r2SCAN predicts that monoclinic BrClH2O2PbSr (Cm, No. 8) has a unit cell volume of 300.1 Å³ and a number of atoms in the cell of 16. r2SCAN gives orthorhombic ordered Sc0.75In0.25N (Cmmm, No. 65) a unit cell volume of 187.2 Å³ and a number of atoms in the cell of 16. r2SCAN predicts that triclinic ordered Cd0.5Hg0.5C2N2Se0.5S1.5 (P1, No. 1) (remark: doubtful: two programs disagree under PBEsol) has a unit cell volume of 296.0 Å³ and a number of atoms in the cell of 14. SevenNet-l3i5 (machine-learned potential) gives hexagonal nickel antimonide (Ni3Sb) (P63/mmc, No. 194) a unit cell volume of 103.2 Å³ and a number of formula units Z of 2. HSE06 predicts that ZrSe (P4/nmm) has a unit cell volume of 81.39 Å³ and a number of atoms in the cell of 4. LDA predicts that monoclinic lanthanum yttrium oxide (LaYO3) (P21/m, No. 11) has a unit cell volume of 141.9 Å³, a number of formula units Z of 2 and a volume per atom of 14.19 Å³. r²SCAN+rVV10 gives monoclinic ordered MnSe1.5S0.5 (Pm, No. 6) a unit cell volume (6 atoms) of 121.3 Å³. PBEsol predicts that Nb2Al3Pt3 (Pmmn) has a unit cell volume (16 atoms) of 247.7 Å³ and a volume per atom of 15.48 Å³. r2SCAN gives tetragonal La-Ni-Cu compound LaNi4Cu8 (I4/mmm, No. 139) a unit cell volume of 334.6 Å³, a number of atoms in the cell of 26 and a volume per atom of 12.87 Å³. LDA gives rhombohedral ordered Na0.5K0.5Ta0.5Nb0.5O3 (R3, No. 146) a unit cell volume (hexagonal axes, 30 atoms) of 362.6 Å³. PBEsol gives trigonal magnesium lead tin selenide (MgPbSnSe3) (P3m1, No. 156) a unit cell volume (Z = 1) of 150.9 Å³. CHGNet 0.3.0 (machine-learned potential) gives β-NbRu a unit cell volume (2 atoms) of 32.44 Å³ and a volume per atom of 16.22 Å³.